Calculations on Ir-193 Moessbauer spectrometry of Ga3Ir4TaY2 in P-4m2 with r2SCAN yield an average Mössbauer isomer shift (IS) referenced to iridium metal of 0.86 mm/s.
Calculations on Ir-193 Moessbauer spectrometry of Ir2La5Ru in Cm with r2SCAN yield an average Mössbauer isomer shift (IS) referenced to iridium metal of 3.57 mm/s.
Calculations on the 193Ir Mössbauer spectrum of TiV2Ir9 in P4/mmm with r2SCAN yield an average Mössbauer isomer shift (IS) referenced to iridium metal of 0.71 mm/s.
Calculations on the 193Ir Mössbauer spectrum of Sc6CoIr5 in Cmmm with r2SCAN yield an average Mössbauer isomer shift (IS) referenced to iridium metal of 1.32 mm/s.
With r2SCAN, we obtain for Ir-193 Moessbauer spectrometry of Al16Ir7Sc6 in Fm-3m an average Mössbauer isomer shift (IS) referenced to iridium metal of 0.71 mm/s.
Calculations on Ir-193 Moessbauer spectrometry of B2Ir5Mg2Mo in P4/mbm with r2SCAN yield an average Mössbauer isomer shift (IS) referenced to iridium metal of 0.08 mm/s.
Calculations on Ir-193 Moessbauer spectrometry of CuGa6Ir5 in P2/m with r2SCAN yield an average Mössbauer isomer shift (IS) referenced to iridium metal of -0.91 mm/s.
With r2SCAN, we obtain for Ir-193 Moessbauer spectrometry of Fe2Ir9Ru in P4/mmm an average Mössbauer isomer shift (IS) referenced to iridium metal of 0.39 mm/s.
Calculations on Ir-193 Moessbauer spectrometry of Ir5Si4Sr2 in Fmmm with r2SCAN yield an average Mössbauer isomer shift (IS) referenced to iridium metal of 0.05 mm/s.
With r2SCAN, we obtain for the 193Ir Mössbauer spectrum of Rh4Ir5 in Immm an average Mössbauer isomer shift (IS) referenced to iridium metal of 0.33 mm/s.
With r2SCAN, we obtain for Ir-193 Moessbauer spectrometry of AlIr4Si3Sr2 in P-4m2 an average Mössbauer isomer shift (IS) referenced to iridium metal of 0.76 mm/s.